Computed values

With DFT-r2SCAN, we obtain for chalcopyrite-type LiPN2 a magnetic moment per atom of 0.0 Bohr magnetons per atom.
With DFT-PBE, we obtain for Y2WRuB4 in Pmn21 a formation energy of -0.5 eV/atom.
With DFT-r2SCAN, we obtain for fcc Ca in Fm-3m, #225 a ρ of 1.54 g/cm3 and an energy above the convex hull of competing phases of 0 meV atom⁻¹. In the lab, Ca (Fm-3m) shows a density of 1.54 g/cm³ (fcc, 293 K, macroscopic).
Calculations on rhombohedral Al8Cu4Ni in R-3m, #166 with DFT-r2SCAN yield a magnetic moment per atom of 0.0 Bohr magnetons per atom.
With PET-OMat-S (machine-learned potential), we obtain for monoclinic ordered PdSi0.25Ge0.75 in Pm, #6 an isotropic shear modulus μ (Hill approximation) of 43.85 GPa, an E_Hill of 117.9 GPa, a maximum zone-centre phonon frequency ω_max of the modelled cell of 321.2 1/cm, a ν_VRH of 0.345, a longitudinal wave velocity of the polycrystalline aggregate of 4.641 km/s and a transverse elastic wave velocity in the polycrystal of 2.260 km/s.
Calculations on hexagonal Na2Se in P6_3/mmc, #194 with HSE06+D3 yield a formation energy of -1.1 eV/atom. Experiment gives Na2Se (Fm-3m) a formation enthalpy of -332.2 kJ/mol (powder, 298.15 K, aqueous solution calorimetry).
With DFT-r2SCAN, we obtain for orthorhombic Ca2B3F12Cl in C222_1, #20 a ρ of 2.32 g/cm3, an energy above the convex hull of competing phases of 57 meV atom⁻¹ and a crystal binding energy relative to isolated atoms of 5.26 eV/atom.
Calculations on phenakite-type AlLiGeO4 with DFT-r2SCAN yield a high-frequency dielectric constant ε∞ of 2.68.
With r2SCAN+rVV10, we obtain for orthorhombic SrRbBr3 in Cmcm, #63 a magnetic moment per atom of 0.0 Bohr magnetons per atom.
With PET-OMAD-S (machine-learned potential), we obtain for tetragonal Rh2KP2 in I4/mmm, #139 a bulk modulus K of 55 GPa.
With DFT-r2SCAN, we obtain for tetragonal CaKAs in P4/nmm, #129 a ρ of 2.56 g/cm3, an energy above the convex hull of competing phases of -70 meV atom⁻¹ and a crystal binding energy relative to isolated atoms of 2.97 eV/atom.
With r2SCAN+rVV10, we obtain for VMoO4F3 in Cmc21 a ρ of 3.87 g/cm3, an energy above the convex hull of competing phases of 37 meV atom⁻¹ and a crystal binding energy relative to isolated atoms of 5.29 eV/atom.